{"compound": "ThY2CaO6", "space_group": "P-3m1", "method": "HSE06", "unit cell volume (Z = 1) [Å³]": 141.1}
{"compound": "PbSnHg2S2", "space_group": "Pm", "method": "rev-vdW-DF2", "cell volume (Z = 1) [Å³]": 173.2}